| formula | space group | theory | result |
|---|---|---|---|
| C14 Laves phase ScTc2 | P63/mmc | PBEsol | volume of the unit cell (Z = 4) 197.2 Å³ |
| yttrium oxyselenide | I4/mmm | SG4 | volume of the unit cell 171.2 Å³; number of formula units Z 2 |